First-principles data

At the r2SCAN level, SrRh4B (P6/mmm) shows a unit cell volume (12 atoms) of 188.0 Å³.

At the PBE level, InGaO3 (R-3) shows a unit cell volume (hexagonal axes, 30 atoms) of 348.8 Å³ and a volume per atom of 11.63 Å³.

According to GAM, In2Al5As7 (R3m) has a unit cell volume (hexagonal axes) of 1085 Å³, a number of atoms in the cell of 42 and a volume per atom of 25.83 Å³.

According to r2SCAN, Ta8Fe (I4/mmm) has a unit cell volume (Z = 2) of 310.7 Å³.

At the MACE-MPA-0 (machine-learned potential) level, LiAgP2 (Cc) (remark: doubtful) shows a unit cell volume (16 atoms) of 286.9 Å³ and a volume per atom of 17.93 Å³.

According to r2SCAN, Hf3TiN4 (R-3m) has a unit cell volume (hexagonal axes) of 266.4 Å³ and a number of formula units Z of 3.

At the rMS-RPBEl level, BaIrNiAu (R3m) shows a unit cell volume (hexagonal axes, 12 atoms) of 278.6 Å³ and a volume per atom of 23.22 Å³.

According to LDA, luzonite-type In3GaAs4 (P-43m) has a unit cell volume (8 atoms) of 209.9 Å³.

At the PBEsol level, β-silver aluminate shows a unit cell volume (Z = 4) of 200.9 Å³.

At the PBE level, PbSiGe2 (R3m) shows a unit cell volume (hexagonal axes, 12 atoms) of 326.8 Å³ and a volume per atom of 27.24 Å³.

At the PBEsol level, ScCo2In (Fm-3m) shows a unit cell volume of 228.5 Å³ and a number of formula units Z of 4.

According to PET-OMat-S (machine-learned potential), CaGe (Cmcm) has a unit cell volume (8 atoms) of 201.1 Å³ and a volume per atom of 25.14 Å³.

According to r2SCAN, Zr3O3N2 (P-1) has a unit cell volume (Z = 2) of 229.0 Å³.

According to r2SCAN, ordered Cd0.125Zn0.875O (Amm2) has a unit cell volume of 392.5 Å³ and a number of atoms in the cell of 32.

According to r2SCAN, V4Mn3Fe (Im-3m) has a unit cell volume of 212.5 Å³ and a number of formula units Z of 2.

According to PBEsol, Sr3SiN3 (R-3) has a unit cell volume (hexagonal axes) of 750.8 Å³ and a number of atoms in the cell of 42.

According to r2SCAN, 1T-palladium diselenide (P-3m1) has a unit cell volume (3 atoms) of 61.54 Å³ and a volume per atom of 20.51 Å³.

According to MACE-MPA-0 (machine-learned potential), ordered ZnS0.5Se0.5 (R3m) has a unit cell volume (hexagonal axes, 12 atoms) of 263.4 Å³.

According to HSE06, chalcopyrite zinc germanium arsenide has a unit cell volume (Z = 4) of 364.6 Å³.

According to r2SCAN+rVV10, K2Hg5Cl12 (F-43m) has a unit cell volume of 2563 Å³ and a number of atoms in the cell of 76.

According to PBE, Hf3GeB4 (P-6m2) has a unit cell volume (8 atoms) of 97.76 Å³.

According to rev-vdW-DF2, La2TeI2 (R-3m) has a unit cell volume (hexagonal axes) of 573.3 Å³, a number of formula units Z of 3 and a volume per atom of 38.22 Å³.

According to r2SCAN+D3(BJ), PtSnS4 (C2/m) has a unit cell volume of 249.8 Å³ and a number of atoms in the cell of 12.

According to HSEsol, Li2ZnSnSe4 (Pc) has a unit cell volume of 387.7 Å³ and a number of atoms in the cell of 16.